Calculated properties

1. SnSiO4 [P-421m]: GGA-PBE cell volume V 122.2 Å³, number of formula units Z 2, volume per atom 10.19 Å³
2. copper zinc chloride (Cu<sub>2</sub>ZnCl<sub>4</sub>) [No. 121]: optB88-vdW cell volume V 304.6 Å³, number of formula units Z 2
3. intermetallic Sc<sub>3</sub>PdAg<sub>2</sub> [No. 123]: r²SCAN+D3(BJ)-ATM cell volume V 113.8 Å³, number of atoms in the cell 6
4. magnesium cadmium zinc oxide (MgCdZnO<sub>3</sub>) [No. 36]: PBE+D3(BJ) cell volume V (Z = 4) 320.5 Å³
5. Li<sub>3</sub>LaGdNb<sub>19</sub>O<sub>32</sub> [No. 1]: r2SCAN meta-GGA cell volume V 748.7 Å³, number of atoms in the cell 56
6. Ge20H46N2O2Zn2 [P-1]: r²SCAN+D3(BJ) cell volume V (72 atoms) 1012 Å³
7. Ti2WO6 [Pbcn]: r²SCAN+U cell volume V 385.2 Å³, number of formula units Z 4
8. intermetallic MgZrIrPt [No. 216]: r2SCAN meta-GGA cell volume V (16 atoms) 269.0 Å³, volume per atom 16.81 Å³